- Sr2CdSeO6 (Fm-3m): GGA-PBEsol modulus of rigidity (Hill average) 57.32 GPa, VRH-averaged elastic modulus E 150.9 GPa, C11 247.3 GPa, C12 81.72 GPa, C44 44.65 GPa
- Br6 Sb1 Tl1 (C2/m, no. 12): PET-MAD-S 1.6 (machine-learned potential) (remark: doubtful: it relaxed to a cell whose proportions differ from the given one's by over 8%) modulus of rigidity (Hill average) 3.64 GPa, VRH-averaged elastic modulus E 9.62 GPa, ν_VRH 0.320, longitudinal wave velocity of the polycrystalline aggregate 1.745 km/s, polycrystalline transverse sound velocity 0.898 km/s, Debye temperature (elastic) 89.85 K
- Ge1 Mn2 V1 (P4/mmm, no. 123): SevenNet-0 (machine-learned potential) (remark: doubtful: it relaxed to a cell whose proportions differ from the given one's by over 8%) modulus of rigidity (Hill average) 30.03 GPa, VRH-averaged elastic modulus E 84.60 GPa, C11 193.8 GPa, C12 180.8 GPa, C13 144.4 GPa, C33 144.3 GPa
- HgMg7S6Se2 (P3m1): r²SCAN modulus of rigidity (Hill average) 19.38 GPa, VRH-averaged elastic modulus E 52.26 GPa, C11 85.21 GPa, C12 48.30 GPa, C13 38.06 GPa